Simulation summary

1. L12 Ru₃Nb, Pb_Ru center, 1 in 24: r²SCAN+SOC (remark: doubtful: it includes the strain energy of another functional's geometry) ΔE_sub 0.76 eV
2. Ta₃Te (C2/m, no. 12): DFT-r2SCAN enthalpy of formation -0.14 eV per atom
3. La₄N₂Se₃ (C2/m, no. 12): r²SCAN and r²SCAN+rVV10 highest polar LO phonon frequency 587 cm^-1
4. NpLi₂Br₆ (P3̄1m, no. 162): r²SCAN+rVV10 shifted to the HSE06 gap absorption threshold for vertical transitions at α = 1 μm⁻¹ 3.15 eV, calculated onset energy in excess of the band gap Eg 0.15 eV, absorption threshold for vertical transitions at α = 10 μm⁻¹ 4.05 eV, α_direct at λ = 589 nm 0.00 per μm, maximum theoretical PV efficiency for a 0.5-micrometer-thick absorber (direct absorption only) 2.1 %
5. YSr₃B₂₄ (Pmmm, no. 47): DFT-r2SCAN CIE 1976 lightness 56, CIELAB red-green coordinate a* -2, b* coordinate in CIELAB colour space -8, C* (CIELAB color) 9
6. MgNi2O3 (Immm): DFT-HSE06 high-frequency dielectric constant 4.29, refractive index n 2.07, birefringence 0.058, reflectivity below the band gap 0.122, electronic polarizability volume 6.88 Å³ per formula unit
7. NiSn2 (Fm-3m): DFT-r2SCAN closest Ni–Sn contact distance 2.69 angstrom
8. AlTi₃B₄ (Pmmm, no. 47): DFT-r2SCAN mean Bader atomic volume of titanium 9.3 Å^3, mean Bader atomic volume of aluminum 13.6 Å^3, mean Bader atomic volume of boron 10.2 Å^3
9. DyTbK₂S₄ (P2/m, no. 10): DFT-HSE06 (remark: 4f levels left out) calculated band gap 3.20 eV
10. Cd₄NaP₃ (R3̄m, no. 166), free holes: r²SCAN + SOC (remark: The undoped crystal's own electrons and holes change the coefficient by 10 μV/K or more up to 10¹⁸ per cm³ at 600 K and up to 10¹⁹ at 900 K, and the second set's often at heavier doping and lower temperature too. Those values, of which some even have their sign reversed, hang on the gap, and on giving electrons and holes the same relaxation time. r2SCAN usually makes a gap too narrow. HSE06 gives these bands a gap of 0.65 eV) peak thermoelectric power factor per relaxation time at 300 K 7.2 ×10¹⁰ W/(m K² s), peak thermoelectric power factor per relaxation time at 600 K 18 ×10¹⁰ W/(m K² s), peak thermoelectric power factor per relaxation time at 900 K 37 ×10¹⁰ W/(m K² s)
11. ordered Ga₀.₂₅Al₀.₇₅As₀.₂₅P₀.₇₅ (P3m1, no. 156): DFT-PBEsol frequency of the lowest Γ-point optical mode (negative values denote imaginary frequencies) 60.38 cm^-1
12. Sn₃TaS₄Se₄ (P2/m, no. 10), V_Se× center (next to 3 Sn), 24-atom cell, from the pure elements: r²SCAN+D3(BJ) formation energy 1.96 eV
13. amorphous SiO2/largely crystalline HfO2 with an oxide layer of 75% Ti and 25% Bi: r²SCAN with HSE06's opening (remark: a learned potential made the glass) calculated slab bandgap 4.276 eV
14. AlIn₅Ca (P4/mmm, no. 123): DFT-r2SCAN D(EF) 0.36 per eV per atom
15. Ga₃Ir(100) surface (P4₂/mnm, no. 136), terminated by a half layer of Ga over 2 Ga and Ir, from the bulk band edges: DFT-HSE06 surface electron affinity (EA) 4.19 eV
16. zirconium nickel tin half-Heusler, pair: Sn Zr: PET-OMATPES, in a cluster expansion on structures that the potential relaxed and DFT didn't (remark: or higher) critical temperature for disordering predicted by a machine-learned interatomic potential's cluster expansion 4000 K, complete disordering temperature (MLIP-based cluster expansion) 4000 K
17. VPt₂S₆ (P1̄, no. 2): r²SCAN+rVV10 (remark: may be too low, without LO-TO splitting) phonon cutoff frequency 409 cm^-1
18. TaV4Mo3 (P4/mmm): PET-OMat-S (machine-learned potential) C44 17.10 GPa, Poisson's ratio νH in the Hill approximation 0.428, longitudinal sound speed in the polycrystalline material 5.130 km/s, vt (polycrystal) 1.822 km/s, Debye temperature from elastic constants 251.0 K
19. wurtz-stannite CdLi₂GeO₄: DD-PBE0 calculated widest band gap in the vicinity of the Fermi level 5.122 eV, calculated energy separation between the highest filled and lowest empty states 5.122 eV
20. ReLi₅O₆ (C2/m, no. 12): DFT-r2SCAN elastic stiffness constant C44 54.0 GPa, elastic stiffness constant C55 58.9 GPa, elastic stiffness constant C66 77.6 GPa, elastic stiffness constant C15 27.1 GPa, elastic stiffness constant C25 -14.2 GPa, elastic stiffness constant C35 3.4 GPa
21. U₂CaBa₃O₉ (P3̄m1, no. 164): r²SCAN+U EFG Vzz (Ca) -0.068 ×10²¹ V/m², asymmetry parameter of the electric field gradient at Ca 0.00, magnitude of e²qQ/h at the Ca site 0.067 MHz, highest-frequency Ca NQR line 0.014 MHz
22. Ga₂PtTi₃(001) surface (P4/mmm, no. 123), terminated by Ti over Ga, Ti and Pt: DFT-r2SCAN work function φ 4.30 eV
23. KN5 (Pnma): r²SCAN + SOC spin splitting of the valence band 0.00 meV, coefficient α of the SOC-induced valence-band spin splitting 0.00 eV Å, conduction-band spin splitting 0.00 meV, linear spin-splitting coefficient of the conduction band 0.00 eV Å
24. GaLaTe₂(012) surface (P2₁/m, no. 11): r²SCAN+rVV10 surface formation energy 0.59 J/m^2
25. Al₄Ni₃Mn (Pmmm, no. 47): DFT-r2SCAN D(EF) 0.41 per eV per atom
26. Ga₄NbMg₂ (I4/mmm, no. 139): DFT-r2SCAN Nb 4d contribution to N(EF) in states per eV per Nb atom 0.80, Ga 4s contribution to N(EF) in states per eV per Ga atom 0.049, Ga 4p contribution to N(EF) in states per eV per Ga atom 0.35
27. TlCu2TaS4 (Ama2), holes: HSE06 + SOC Seebeck coefficient at 300 K and a carrier concentration of 1e+18 cm⁻³ 612 μV K⁻¹, Seebeck coefficient at 300 K and a carrier concentration of 1e+19 cm⁻³ 415 μV K⁻¹, Seebeck coefficient at 300 K and a carrier concentration of 1e+20 cm⁻³ 232 μV K⁻¹, Seebeck coefficient at 300 K and a carrier concentration of 1e+21 cm⁻³ 87 μV K⁻¹
28. caesium manganate (Cc, no. 9): r²SCAN+U shifted to the HSE06 gap refractive index along the b axis at 589 nm 2.03, refractive index at 589 nm in a direction 33° from the a axis 2.17, n(589 nm) at 33° from c 2.34
29. Pt4AuCu (P4/mmm): rev-vdW-DF2 (remark: doubtful: it includes the strain energy of another functional's geometry) enthalpy of formation -0.02 eV per atom
30. In₂CuLiTe₄(102) surface (I4̄, no. 82): r²SCAN+rVV10 surface formation energy 0.48 J/m^2
31. GaSrH₅(001) surface (Pnma, no. 62), terminated by Sr over 2 H: DFT-r2SCAN mean tensile surface stress (τ11 + τ22)/2 -0.2 N/m
32. OsPr₂NaO₆(010) surface (P2₁/c, no. 14), terminated by O over O: DFT-r2SCAN (remark: 4f levels left out) E − E_VBM of occupied surface states 0.57 eV, mean tensile surface stress (τ11 + τ22)/2 -0.3 N/m